DFT results

Within GGA-PBE, orthorhombic Ta2SiGe3 in Amm2, no. 38 is found to have a cell volume V of 192.6 Å³ and a number of formula units Z of 2.

Within GGA-PBEsol, orthorhombic InAl2P2As in Imm2, no. 44 is found to have a volume of the unit cell (Z = 2) of 272.8 Å³ and a volume per atom of 22.73 Å³.